{"compound": "Mg2CdSe3", "space_group": "Cc", "system": "missing Se atom, position 4a, x/a = 0.37, y/b = 0.09, z/c = 0.12", "method": "DD-RSH-CAM", "ε(2+/0) − Ev [eV]": 2.16, "Ec − ε(2+/0) [eV]": 1.51}